According to r2SCAN+D3(BJ)-ATM, cubic Cd3MgS4 (P-43m) has a mean clamped-ion dielectric constant of 4.946, an orientationally averaged refractive index in the long-wavelength limit of 2.224 and a ne − no of 0.000.

According to PBEsol+D3(BJ)-ATM, GaAlBAs3 (Imm2) (remark: doubtful) has a mean clamped-ion dielectric constant of 12.00 and an orientationally averaged refractive index in the long-wavelength limit of 3.464.